| crystal | symmetry | system | method | binding energy (positive if they attract) (Lu_Hf(0) + Nb_Hf(+1) → Lu_Hf–Nb_Hf(+1)) [eV] | binding energy (positive if they attract) (Lu_Hf(-1) + Nb_Hf(+1) → Lu_Hf–Nb_Hf(0)) [eV] | binding energy (positive if they attract) (Lu_Hf(-1) + Nb_Hf(0) → Lu_Hf–Nb_Hf(-1)) [eV] | binding energy (positive if they attract) (Lu_Hf(-1) + Nb_Hf(-1) → Lu_Hf–Nb_Hf(-2)) [eV] |
|---|---|---|---|---|---|---|---|
| monoclinic HfO$_2$ | P2$_1$/c, no. 14 | Nb–Lu complex (NbHf–LuHf) | HSE06 hybrid DFT | 0.12 | 0.33 | 0.06 | -0.18 |